{"formula": "PdAu3Ga3", "sg": "C2/m, no. 12", "xc": "r2SCAN", "calculated electronic band gap [eV]": 0.0}